Crystal, Symmetry, Theory, Remark, Result
dilead trioxide (Pb₂O₃), P2₁/c, SevenNet-0 (machine-learned potential), -, conventional cell volume 326.5 Å³; number of formula units Z 4
Zr5In3B, P63/mcm, PBEsol, -, unit cell volume (18 atoms) 359.6 Å³; volume per atom 19.98 Å³
Cr1 Ga5 Zr1, P4/mmm, r2SCAN, -, unit cell volume (Z = 1) 118.0 Å³
Cd4 Se3 Te1, P3m1, PBE, -, volume of the conventional unit cell 249.2 Å³; number of formula units Z 1
Rb2KNaCu2As2, Pm, r2SCAN, -, volume of the conventional unit cell 227.0 Å³; number of formula units Z 1
layered lithium niobite, -, PBE+SOC, -, unit-cell volume (8 atoms) 77.78 Å³
LiSrPO4, P63, r2SCAN, -, unit cell volume (Z = 6) 538.9 Å³
alpha-yttrium sulfide fluoride, -, PET-OMAD-S+D3(BJ) (machine-learned potential), -, unit cell volume (Z = 2) 92.01 Å³
Li1 S7 Se1, Cm, HSE06+D3(BJ), -, unit cell volume (18 atoms) 358.1 Å³
Cs2AuH2, I4/mmm, r2SCAN+rVV10, -, unit cell volume 335.4 Å³; number of atoms in the cell 10; volume per atom 33.54 Å³
Al1 Cu1 Mo2 Ru4, R-3m, SevenNet-l3i5 (machine-learned potential), -, unit cell volume (hexagonal axes) 341.6 Å³; number of formula units Z 3
HfZrS4, P4/mmm, PBE, -, unit-cell volume 121.5 Å³; number of atoms in the cell 6
Ru2 Ta1, P6₄22, PBEsol, -, volume of the conventional unit cell 135.0 Å³; number of formula units Z 3
Hf4 Hg1 Pd1, P4/mmm, SevenNet-l3i5 (machine-learned potential), -, unit-cell volume (Z = 1) 123.9 Å³
As1 La1 O1 Pt1, P4/nmm, mBEEF, -, unit cell volume (Z = 2) 149.0 Å³
As3 Mg6 P1, R-3m, PET-MAD-S 1.6 (machine-learned potential), -, "cell volume (hexagonal axes, 30 atoms) 686.8 Å³"
Al1 Ir1 Ti1 Zn1, F-43m, PET-OMat-S (machine-learned potential), -, unit cell volume 234.2 Å³; number of atoms in the cell 16
PbHfO2S, P4/mmm, PET-OMAD-S (machine-learned potential), -, volume of the conventional unit cell 85.10 Å³; number of atoms in the cell 5
Au1 Ba6 Ni1, P-31c, PBEsol, -, unit cell volume 750.9 Å³; number of formula units Z 2
Cu1 Mg2 Sn1, P4/mmm, HSE06, doubtful: it relaxed to a cell whose proportions differ from the given one's by over 8%, volume of the unit cell (Z = 1) 78.22 Å³
W3Se4STe, P1, HSE06+D3, -, unit cell volume 186.8 Å³; number of atoms in the cell 9
Y3SbO7, Amm2, r2SCAN+rVV10, -, cell volume V (Z = 2) 291.3 Å³; volume per atom 13.24 Å³
Lu5IrIn4, P4/mmm, PET-OMat-S (machine-learned potential), -, unit cell volume (10 atoms) 238.9 Å³
Ga1 Se2, P-1, LDA, -, volume of the unit cell (6 atoms) 146.5 Å³
Br6 Cs2 In1 Sc1, Fm-3m, CHGNet 0.3.0+D3(BJ) (machine-learned potential), -, volume of the unit cell 1545 Å³; number of atoms in the cell 40; volume per atom 38.62 Å³
Ag2 Ba1 Si1 Te4, I222, r2SCAN, -, unit cell volume 521.3 Å³; number of formula units Z 2
In1 N2 P1, P3m1, PBE, -, cell volume V (4 atoms) 62.21 Å³
Ga2 In3 Sb5, C2, SevenNet-l3i5 (machine-learned potential), -, conventional cell volume 674.1 Å³; number of formula units Z 2
Mn2 Sc1 Si2, I4/mmm, HISS, doubtful, unit cell volume (Z = 2) 168.1 Å³; volume per atom 16.81 Å³
Ag2 Al2 S1 Se3, C2, PBEsol, -, volume of the conventional unit cell (16 atoms) 370.0 Å³
cupric perrhenate (CuRe₂O₈), P-1, r2SCAN+U+rVV10, -, conventional cell volume (Z = 1) 166.9 Å³
Mo1 Te8 W3, P-6m2, r2SCAN+rVV10, -, conventional cell volume 308.3 Å³; number of atoms in the cell 12